PET-OMat-S (machine-learned potential) run on Hg8S3Se3Te2 in P3m1 finished: cell volume = 493.7 Å³, number of atoms in the cell = 16
MACE-MPA-0 (machine-learned potential) run on RuFe2ZnC in P4/mmm finished: cell volume (5 atoms) = 58.47 Å³
WC run on SrPdIrGe2 in I-4m2 finished: cell volume (Z = 2) = 191.5 Å³
DFT-r2SCAN run on ScGa2 in Cmmm finished: cell volume (12 atoms) = 211.9 Å³, volume per atom = 17.66 Å³
DFT-PBEsol run on PbCdSnSe3 in Cm finished: cell volume (24 atoms) = 617.7 Å³, volume per atom = 25.74 Å³
DFT-r2SCAN run on Nb3W2Mo4 in I4/mmm finished: cell volume = 294.8 Å³, number of atoms in the cell = 18, volume per atom = 16.38 Å³
DFT-r2SCAN run on TaCoIrPt in Pmmm finished: cell volume = 57.24 Å³, number of formula units Z = 1
DFT-PBE run on AsAlO3 in R3m finished: cell volume (hexagonal axes) = 173.9 Å³, number of formula units Z = 3, volume per atom = 11.60 Å³
DFT-PBEsol run on SrGa2Al4 in Cmmm finished: cell volume (14 atoms) = 273.1 Å³, volume per atom = 19.51 Å³
DFT-r2SCAN run on Bi3SbSeTe5 in Imm2 finished: cell volume = 655.9 Å³, number of formula units Z = 2
SevenNet-l3i5 (machine-learned potential) run on PdTl2F5 in P4/mmm finished: cell volume = 163.8 Å³, number of atoms in the cell = 8
DFT-r2SCAN run on AlHfTe3 in R-3 finished: cell volume (hexagonal axes) = 968.4 Å³, number of atoms in the cell = 30
DFT-r2SCAN run on Ti3P in I-4 finished: cell volume (32 atoms) = 491.2 Å³
DFT-r2SCAN run on CaCuAs in P-6m2 finished: cell volume (3 atoms) = 60.67 Å³
DFT-PBEsol run on PbAu2O4 in I41/a finished: cell volume (Z = 4) = 399.0 Å³, volume per atom = 14.25 Å³
DFT-HSE06 run on Mg3PtGa3Ge2 in P-62m finished: cell volume (9 atoms) = 159.6 Å³, volume per atom = 17.73 Å³